DFT results

| Compound | Symmetry | System | Method | Remark | Result |
|---|---|---|---|---|---|
| LiCu2AsS4 | I-42m, #121 | - | r²SCAN+SOC | - | orientationally averaged effective hole mass (harmonic average) 0.529 m_e |
| NaLiWO4 | I-4, #82 | - | LAK | doubtful | orientationally averaged effective hole mass (harmonic average) 6.880 m_e |
| NiAs-type magnesium telluride | - | +4.5% isotropic strain within the (0001) plane | DFT-LDA | - | orientationally averaged effective hole mass (harmonic average) 0.203 m_e; energy relative to the unstrained structure 32.08 meV atom⁻¹; average in-plane normal stress (+ tensile, − compressive) 4.203 GPa |
| calcium pyroantimonate (Ca2Sb2O7) | C2/m, #12 | - | TASK | doubtful | orientationally averaged effective hole mass (harmonic average) 2.536 m_e |